Simulation summary

| Formula | Symmetry | System | expt. | Theory | Remark | Result |
|---|---|---|---|---|---|---|
| rhombohedral Ba₃V₂O₈(01-12)/cubic Rb₂O(110), fit 2 | - | - | - | r2SCAN+rVV10 with HSE06 band edges | - | valence offset (film less substrate) -3.45 eV; conduction offset (film less substrate) -0.852 eV |
| Mn₂Pd₈Te | No. 71 | - | - | DFT (r2SCAN) | - | states at the Fermi level 0.36 per eV per atom |
| Na₂BaSi₂O₆ | No. 4 | electrons | - | HSE06 + spin-orbit coupling | - | highest power factor over relaxation time (300 K) 2.8 ×10¹⁰ W/(m K² s); highest power factor over relaxation time (600 K) 7.8 ×10¹⁰ W/(m K² s); highest power factor over relaxation time (900 K) 14 ×10¹⁰ W/(m K² s) |
| ordered Hf₂Ge₀.₅Si₀.₅ (1 0 0) surface | No. 97 | 13.1-Å-thick slab | - | DFT (PBEsol) | - | density of states within about 0.2 eV of the Fermi level 0.631 states/eV per atom |
| SrVHO₂ | No. 123 | - | - | DFT (r2SCAN) | - | electron density of states mass 1.2 m_e; effective density of conduction states at 300 K 3.5e+19 per cm³; distance to the next conduction band of its spin 1.46 eV; hole mass 2.5 m_e; hole density of states mass 14 m_e; effective density of valence states at 300 K 1.3e+21 per cm³ |
| C₈H₈BrN₃O₂S | No. 2 | - | - | hybrid DFT (HSE06) | - | calculated band gap 3.9 eV |
| PdPbF₆ | No. 148 | Br-on-F substitution, 1-in-24 replacement | - | vdW-DF2 | doubtful: it includes the strain energy of another functional's geometry | substitution energy 1.8 eV |
| Zn2Al | C2/c | - | - | DFT (r2SCAN) | - | density of states within about 0.2 eV of the Fermi level 0.280 states/eV per atom |
| Y₂CuGa₂ | No. 12 | - | - | DFT (r2SCAN) | - | field gradient Vzz (Cu) 3.64 ×10²¹ V/m²; field gradient's asymmetry (Cu) 0.22; quadrupole coupling size (Cu) 19.4 MHz; highest NQR line (Cu) 9.77 MHz |
| Ge₆₄O | No. 215 | - | - | DFT (r2SCAN) | - | density 5.27 g/cm³ |
| Y₂TiPt₃Si₄ | No. 115 | - | - | DFT (r2SCAN) | - | width of hyperbolic range 0.01 eV; mean interband ε2 from 800 to 2500 nm 30 |
| Ce₂YRu₂ | No. 15 | - | - | DFT (r2SCAN) | - | mean interband ε2 from 800 to 2500 nm 36 |
| Cr₃IrS₆ | No. 148 | - | - | hybrid DFT (HSE06) | - | calculated least direct gap 1.66 eV |
| Ac₃Ga₅SnO₁₄ | No. 150 | - | - | DFT (r2SCAN) | - | electron density of states mass 0.35 m_e; effective density of conduction states at 300 K 5.1e+18 per cm³; distance to the next conduction band 1.88 eV; hole mass 4.0 m_e; hole density of states mass 6.6 m_e; effective density of valence states at 300 K 4.3e+20 per cm³ |
| C₁₃H₁₄CoN₂O₈S₂ | No. 2 | - | - | r2SCAN+rVV10 | - | field gradient Vzz (Co) 12.0 ×10²¹ V/m²; field gradient's asymmetry (Co) 0.52; quadrupole coupling size (Co) 122 MHz; highest NQR line (Co) 25.3 MHz |
| ScSe | No. 194 | - | - | DFT (r2SCAN) | - | colour CIELAB (L*) 68; colour CIELAB (a*) -8; colour CIELAB (b*) 17; colour CIELAB (C*) 19 |
| ordered CdPbSe₀.₅Te₁.₅ | No. 160 | - | - | PBEsol0+SOC | - | calculated smallest direct gap 1.828 eV |
| CuScSe₂ | No. 12 | T/K = 300 | - | DFT (r2SCAN) | - | median free path (heat carriers) 42 nm; median speed (heat carriers) 2.3 km/s; median lifetime (heat carriers) 17 ps |
| SrZn₂Al | No. 62 | - | - | DFT (r2SCAN) | - | states at the Fermi level per eV per atom of its element (Sr 4d) 0.60; states at the Fermi level per eV per atom of its element (Zn 3d) 0.008; states at the Fermi level per eV per atom of its element (Al 3p) 0.38 |
| SrAg₂In₅ (0 1 0) surface | No. 71 | 12.2-Å-thick slab | - | DFT (r2SCAN) | - | mean distance to the nearest neighbour 2.892 Å; distance between the film's outermost nuclei 11.39 Å; shortest distance between two atoms 2.763 Å |
| CrCoAs | No. 62 | - | - | DFT (r2SCAN) | - | log moment slope with log volume 1.18; hydrostatic bulk modulus 126 GPa |
| CrCmO₃ | No. 62 | - | - | r2SCAN+U | - | hole mass (along c) 5.4 m_e; hole mass (along a) 7.3 m_e; hole mass (along b) 7.4 m_e |
| LiO | No. 136 | [100] axis strained by +1.6%, remaining dimensions unchanged | - | DFT (PBEsol) | - | energy relative to the unstrained cell 0.387 meV/atom; uniaxial stress, positive in tension 0.813 GPa |
| Gd2SnS5 | Pbam | - | density 5.907 g/cm³ (orthorhombic, from X-ray cell) | DFT (r2SCAN) | - | shear modulus 46.0 GPa; Young's modulus 116 GPa; Poisson ratio 0.26; density 5.80 g/cm³; hydrostatic bulk modulus 80.8 GPa; universal anisotropy index 0.12 |